Simulation summary

Compound, Space group, Functional, Theoretical minimum direct energy gap [eV], Theoretical E_gap with SO coupling [eV]
RbAgSrCl₄, P2₁/m, HSE06 hybrid DFT, 4.72, 4.63